Computed values

Within r2SCAN+U, Li2CeVO4 in #119 is found to have a hole mass (in the ab plane) of 3.7 m_e. V4CrAl in C2/m was studied in r2SCAN, where its elastic constant (C11) equals 242 GPa, its elastic constant (C12) equals 51.0 GPa, its elastic constant (C13) equals 59.6 GPa, its elastic constant (C22) equals 245 GPa, its elastic constant (C23) equals 76.7 GPa and its elastic constant (C33) equals 219 GPa.